First-principles data

[r²SCAN] hexagonal barium niobium oxide (Ba₄Nb₂O₉) (P6̄): average volume per atom = 17.4 Å^3/atom
[r²SCAN] Sr3B2S6 (C2/c), at 300 K: lattice thermal conductivity along the a axis within a single 100 nm grain = 1.5 W/(m K), b-axis lattice thermal conductivity of a single 100 nm grain = 1.2 W/(m K), single-grain lattice thermal conductivity κ_l (c axis, 100 nm grain) = 1.1 W/(m K)
[r²SCAN] rhombohedral lanthanum scandium oxide (La₃ScO₆) (R3̄): electronic part of the relative permittivity (ε_el) = 4.10, ionic dielectric constant = 14.1, RI = 2.03, double refraction = 0.035, normal-incidence reflectivity from ε_∞ = 0.115, α_e = 20.0 Å³ per formula unit
[the Bethe-Salpeter equation (on r²SCAN's bands)] Rb6PdGe2S8 (C2/m): lowest singlet exciton binding energy from the Bethe–Salpeter equation = 1.386 eV, energy of the first non-dark singlet exciton relative to the lowest singlet = 835 meV, singlet–triplet energy gap ΔE_ST = 404.8 meV